{"compound": "In2Al6As5N3", "space_group": "Pm", "method": "GGA-PBEsol", "unit-cell volume [Å³]": 291.6, "number of atoms in the cell": 16}
{"compound": "Cr8B3C", "space_group": "P422", "method": "r2SCAN-L", "volume of the unit cell (Z = 1) [Å³]": 109.6}
{"compound": "ilmenite-type MgSnO3", "method": "vdW-DF-C09", "unit cell volume (hexagonal axes, 30 atoms) [Å³]": 349.8}
{"compound": "Cu16CdBe7SnSi7Te32", "space_group": "P-42m", "method": "HSEsol", "volume of the conventional unit cell [Å³]": 1603, "number of atoms in the cell": 64}
{"compound": "pyrochlore La2Hf2O7", "space_group": "Fd-3m", "method": "MACE-MPA-0 (machine-learned potential)", "cell volume (88 atoms) [Å³]": 1261}
{"compound": "Ni2AuCuSn4", "space_group": "P-3m1", "method": "SG4", "volume of the unit cell [Å³]": 146.1, "number of formula units Z": 1}
{"compound": "Au2Al", "space_group": "P-62m", "method": "HSE", "unit cell volume (Z = 3) [Å³]": 149.0}
{"compound": "V2AlC MAX phase", "space_group": "P63/mmc", "method": "MS2", "conventional cell volume (8 atoms) [Å³]": 94.16}
{"compound": "W3CoNi4", "space_group": "P4/mmm", "method": "GGA-PBEsol", "volume of the unit cell (Z = 1) [Å³]": 99.03}
{"compound": "Ge7SiC4", "space_group": "P3m1", "method": "SCAN+rVV10", "unit cell volume [Å³]": 179.8, "number of atoms in the cell": 12}
{"compound": "Hg2WO4", "space_group": "C2/c", "method": "r2SCAN+D4", "volume of the unit cell (Z = 4) [Å³]": 452.2, "volume per atom [Å³]": 16.15}
{"compound": "Ni", "space_group": "Im-3m", "method": "GGA-PBEsol", "volume of the conventional unit cell [Å³]": 20.91, "number of atoms in the cell": 2}